La3ScO6 in Cmc21 by DFT (r2SCAN) (remark: signs depend on the cell's orientation) => piezoelectric stress coefficient (e15) 0.28 C/m², piezoelectric stress coefficient (e24) 0.29 C/m², piezoelectric stress coefficient (e31) -0.14 C/m², piezoelectric stress coefficient (e32) 0.04 C/m², piezoelectric stress coefficient (e33) 0.19 C/m²